Within r²SCAN+rVV10, MoO2F2 in Cmcm, orthorhombic is found to have a number of electrons in occupied 4d states per Mo atom of 3.2, an occupied Mo 4d band centre relative to the VBM of -4.31 eV, a number of electrons in occupied 2p states per O atom of 4.6, an occupied O 2p band centre relative to the VBM of -2.38 eV, a number of electrons in occupied 2p states per F atom of 5.4 and an occupied F 2p band centre relative to the VBM of -3.00 eV.
Within DD-r²SCANH with spin-orbit coupling, Ba2BiInS5 in Cmc21, orthorhombic is found to have a difference between the lowest direct and fundamental band gaps (E_dir − E_g) in DD-r2SCANH of 0.41 eV.